Calculated properties

We ran HSE06 on rhombohedral Pb₃SSnTe₃ (R3m, #160) and found that its computed minimum direct band gap is 0.803 eV and its hole effective mass mh* harmonically averaged over directions is 0.132 m₀.